Simulation summary

cubic Cs₂TlScF₆ [#225] by r2SCAN0 => volume 20.4 Å³/atom